- Y$_3$Co intermetallic [Pnma]: r2SCAN mean net atomic charge of Y from Bader analysis 0.91 e, mean net atomic charge of Co from Bader analysis -2.72 e
- SnN$_2$I$_2$ [C2/m]: r2SCAN+rVV10 mean net atomic charge of Sn from Bader analysis 0.97 e, mean net atomic charge of N from Bader analysis -0.01 e, mean net atomic charge of I from Bader analysis -0.47 e
- FeCoNiPt [Pmmm]: r2SCAN mean net atomic charge of Fe from Bader analysis 0.66 e, mean net atomic charge of Co from Bader analysis 0.29 e, mean net atomic charge of Ni from Bader analysis 0.02 e, mean net atomic charge of Pt from Bader analysis -0.98 e
- CoMnIO6 [P-31c]: r2SCAN+U mean net atomic charge of Co from Bader analysis 1.54 e, mean net atomic charge of Mn from Bader analysis 1.65 e, mean net atomic charge of I from Bader analysis 3.58 e, mean net atomic charge of O from Bader analysis -1.13 e
- zinc manganese titanium sulfide (ZnMnTiS$_4$) [Imma]: r2SCAN mean net atomic charge of Zn from Bader analysis 0.99 e, mean net atomic charge of Mn from Bader analysis 1.32 e, mean net atomic charge of Ti from Bader analysis 1.87 e, mean net atomic charge of S from Bader analysis -1.04 e
- palladium indium silicide (Pd$_5$InSi) [P4/mmm]: r2SCAN mean net atomic charge of Pd from Bader analysis -0.36 e, mean net atomic charge of In from Bader analysis 0.83 e, mean net atomic charge of Si from Bader analysis 0.98 e
- NbCrCo intermetallic [Amm2]: r2SCAN mean net atomic charge of Nb from Bader analysis 0.84 e, mean net atomic charge of Cr from Bader analysis -0.08 e, mean net atomic charge of Co from Bader analysis -0.75 e
- radium lead oxide (Ra$_3$PbO$_4$) [C2/m]: r2SCAN mean net atomic charge of Ra from Bader analysis 1.55 e, mean net atomic charge of Pb from Bader analysis 1.05 e, mean net atomic charge of O from Bader analysis -1.42 e
- V$_4$MoMn intermetallic [P4/mmm]: r2SCAN mean net atomic charge of V from Bader analysis 0.37 e, mean net atomic charge of Mo from Bader analysis -0.76 e, mean net atomic charge of Mn from Bader analysis -0.72 e
- BaSi2S5 [Fd-3m]: r2SCAN+rVV10 mean net atomic charge of Ba from Bader analysis 1.59 e, mean net atomic charge of Si from Bader analysis 2.71 e, mean net atomic charge of S from Bader analysis -1.40 e
- lead palladium bromide (Pb$_2$PdBr$_6$) [P2$_1$/c]: r2SCAN+rVV10 mean net atomic charge of Pb from Bader analysis 1.24 e, mean net atomic charge of Pd from Bader analysis 0.47 e, mean net atomic charge of Br from Bader analysis -0.49 e
- CaIrIn$_4$ intermetallic [Cmcm]: r2SCAN mean net atomic charge of Ca from Bader analysis 1.39 e, mean net atomic charge of Ir from Bader analysis -1.53 e, mean net atomic charge of In from Bader analysis 0.03 e